DFT results

| Crystal | Symmetry | Method | Result |
|---|---|---|---|
| MgTe | P4_2/mnm | DFT-LDA | unit cell volume 271.2 Å³; number of atoms in the cell 8; volume per atom 33.89 Å³ |
| gamma-Bi2MoO6 | - | DFT (PBEsol) | conventional cell volume 491.8 Å³; number of atoms in the cell 36 |
| Au2Mg6Pd | P-3m1 | r2SCAN meta-GGA | unit cell volume (Z = 1) 163.8 Å³ |
| As2GeHf3 | Immm | r2SCAN meta-GGA | conventional cell volume 237.0 Å³; number of atoms in the cell 12 |
| SnTiO3 | Amm2 | MS2 | volume of the unit cell 123.5 Å³; number of atoms in the cell 10; volume per atom 12.35 Å³ |
| Pb6S5Se | P-3m1 | DFT (PBEsol) | unit cell volume 313.6 Å³; number of atoms in the cell 12; volume per atom 26.13 Å³ |
| BaGa2Se4 | Cccm | PET-OMat-S (machine-learned potential) | unit cell volume (28 atoms) 852.5 Å³; volume per atom 30.45 Å³ |
| Ga2GeMgN4 | Pmm2 | MACE-MPA-0+D3(BJ) (machine-learned potential) | unit-cell volume 93.63 Å³; number of atoms in the cell 8 |
| ClCrO | Pmmn | r2SCAN+U+rVV10, at 300 K with vibrations | unit cell volume (6 atoms) 96.18 Å³; volume per atom 16.03 Å³ |
| O2Sc2Si | I4/mmm | r2SCAN+rVV10 | volume of the unit cell (10 atoms) 155.4 Å³; volume per atom 15.54 Å³ |
| Cr3MnNaS6 | C2 | HSE06 hybrid DFT | unit-cell volume 397.3 Å³; number of atoms in the cell 22 |
| HfO4Ti | I4_1/amd | DFT (PBEsol) | volume of the conventional unit cell (24 atoms) 287.3 Å³; volume per atom 11.97 Å³ |
| BiSbTe3 | Cm | PBE+D3(BJ) | unit-cell volume (Z = 4) 635.1 Å³; volume per atom 31.76 Å³ |
| AuCdI3 | C2/m | PBEsol+D3(BJ) | cell volume (Z = 4) 617.0 Å³ |
| AsAuKRb | Pmmn | r2SCAN+rVV10 | volume of the unit cell 484.3 Å³; number of formula units Z 4 |
| Al2EuSe4 | Cccm | PBE+U | cell volume (Z = 4) 765.5 Å³; volume per atom 27.34 Å³ |
| N4Si3 | Cmc2_1 | r2SCAN meta-GGA | volume of the conventional unit cell (Z = 4) 314.7 Å³ |
| Hg2Mg3SeTe4 | R3m | r2SCAN meta-GGA | volume of the unit cell (hexagonal axes, 30 atoms) 988.4 Å³ |
| TiAuAg2 | I4/mmm | PET-OMat-S (machine-learned potential) | volume of the unit cell (8 atoms) 137.8 Å³ |
| BaSe3Si | C2/m | HSE06 hybrid DFT | unit cell volume 588.9 Å³; number of atoms in the cell 20 |
| V3GaC2 | P63/mmc | r2SCAN meta-GGA | unit cell volume (Z = 2) 129.8 Å³; volume per atom 10.82 Å³ |
| CaHfH4 | I41/amd | r2SCAN meta-GGA | unit cell volume (24 atoms) 243.8 Å³; volume per atom 10.16 Å³ |
| Ge8MoSi8Sn15 | C2 | r2SCAN meta-GGA | volume of the unit cell (64 atoms) 1772 Å³; volume per atom 27.69 Å³ |
| SnV(PO4)2 | P21/m | r2SCAN+U | unit cell volume 288.2 Å³; number of atoms in the cell 24 |